Calculated properties

* CdSiI<sub>2</sub>F<sub>4</sub> (001) in I-4: DFT-r2SCAN γ<sub>surf</sub> 0.01 J/m2
* Y<sub>6</sub>In<sub>3</sub>O<sub>2</sub> in I4/mmm: DFT-r2SCAN (remark: metallic, and in good metals electrons carry most of the heat) Wiedemann–Franz electronic thermal conductivity at 300 K 9.7 W/mK, B/G 2.11, longitudinal wave velocity 4.52 km s⁻¹, shear-wave speed c<sub>s</sub> 2.44 km s⁻¹, v<sub>m</sub> 2.72 km s⁻¹, θ<sub>D</sub> 278 K, lower limit of lattice thermal conductivity 0.62 W/mK